r2SCAN+D3(BJ) predicts that ZrNbAs2 (P6_3mc) has a cell volume (8 atoms) of 152.0 Å³ and a volume per atom of 18.99 Å³.